DFT results

Calculations on holes in Ni2In-type SrF2 (P63/mmc) with r2SCAN + SOC yield a largest ratio of power factor to scattering time at 300 K of 17 ×10¹⁰ W/(m K² s), a largest ratio of power factor to scattering time at 600 K of 37 ×10¹⁰ W/(m K² s) and a largest ratio of power factor to scattering time at 900 K of 45 ×10¹⁰ W/(m K² s).

With HSE06 + SOC, we obtain for electrons in BaSbF5 (Pbcm) a maximum PF/τ at 300 K with a Seebeck coefficient of at least 100 μV/K in magnitude of 9.0 ×10¹⁰ W/(m K² s).

Calculations on p-type conduction in YIr4B4 (P42/n) with HSE06 + SOC yield a largest ratio of power factor to scattering time at 300 K of 1.2 ×10¹⁰ W/(m K² s), a largest ratio of power factor to scattering time at 600 K of 1.5 ×10¹⁰ W/(m K² s) and a largest ratio of power factor to scattering time at 900 K of 2.1 ×10¹⁰ W/(m K² s).

Calculations on negative charge carriers (e⁻) in Rh2TeO6 (P42/mnm) with r2SCAN + SOC (remark: The undoped crystal's own electrons and holes change the coefficient by 10 μV/K or more up to 10²⁰ per cm³ at 300 K, up to 10²⁰ at 600 K and up to 10²¹ at 900 K, and the second set's often at heavier doping and lower temperature too. Those values hang on the gap, and on giving electrons and holes the same relaxation time. r2SCAN usually makes a gap too narrow. HSE06 gives these bands a gap of 1.50 eV) yield a largest ratio of power factor to scattering time at 300 K of 18 ×10¹⁰ W/(m K² s), a largest ratio of power factor to scattering time at 600 K of 39 ×10¹⁰ W/(m K² s) and a largest ratio of power factor to scattering time at 900 K of 53 ×10¹⁰ W/(m K² s).

Calculations on negative charge carriers (e⁻) in olivine-type Mg2GeS4 with HSE06 + SOC yield a maximum PF/τ at 300 K with a Seebeck coefficient of at least 100 μV/K in magnitude of 7.5 ×10¹⁰ W/(m K² s).

Calculations on p-type conduction in MgHgS2 (P-4m2) with r2SCAN + SOC yield a maximum PF/τ at 300 K with a Seebeck coefficient of at least 100 μV/K in magnitude of 12 ×10¹⁰ W/(m K² s).

With HSE06 + SOC, we obtain for negative charge carriers (e⁻) in RuBr3 (Pmmn) a largest ratio of power factor to scattering time at 300 K of 13 ×10¹⁰ W/(m K² s), a largest ratio of power factor to scattering time at 600 K of 24 ×10¹⁰ W/(m K² s) and a largest ratio of power factor to scattering time at 900 K of 30 ×10¹⁰ W/(m K² s).

With HSE06 + SOC, we obtain for negative charge carriers (e⁻) in InNbO4 (C2/m) a largest ratio of power factor to scattering time at 300 K of 20 ×10¹⁰ W/(m K² s), a largest ratio of power factor to scattering time at 600 K of 35 ×10¹⁰ W/(m K² s) and a largest ratio of power factor to scattering time at 900 K of 40 ×10¹⁰ W/(m K² s).

With r2SCAN + SOC, we obtain for negative charge carriers (e⁻) in Zn2Sn2As3P (C2) (remark: The undoped crystal's own electrons and holes change the coefficient by 10 μV/K or more up to 10¹⁸ per cm³ at 900 K, and the second set's often at heavier doping and lower temperature too. Those values hang on the gap, and on giving electrons and holes the same relaxation time. r2SCAN usually makes a gap too narrow. HSE06 gives these bands a gap of 0.95 eV) a maximum PF/τ at 300 K with a Seebeck coefficient of at least 100 μV/K in magnitude of 0.80 ×10¹⁰ W/(m K² s).

Calculations on p-type conduction in SrTiO3 (P4mm) with r2SCAN + SOC yield a largest ratio of power factor to scattering time at 300 K of 30 ×10¹⁰ W/(m K² s), a largest ratio of power factor to scattering time at 600 K of 64 ×10¹⁰ W/(m K² s) and a largest ratio of power factor to scattering time at 900 K of 90 ×10¹⁰ W/(m K² s).

Calculations on holes in Li2MoO4 (R-3) with HSE06 + SOC (remark: The holes are so heavy that they may hop rather than move in bands, which the calculation assumes) yield a largest ratio of power factor to scattering time at 300 K of 5.5 ×10¹⁰ W/(m K² s), a largest ratio of power factor to scattering time at 600 K of 4.9 ×10¹⁰ W/(m K² s) and a largest ratio of power factor to scattering time at 900 K of 4.4 ×10¹⁰ W/(m K² s).

With HSE06 + SOC, we obtain for negative charge carriers (e⁻) in CuGeSiP3 (Cm) a largest ratio of power factor to scattering time at 300 K of 12 ×10¹⁰ W/(m K² s), a largest ratio of power factor to scattering time at 600 K of 42 ×10¹⁰ W/(m K² s) and a largest ratio of power factor to scattering time at 900 K of 83 ×10¹⁰ W/(m K² s).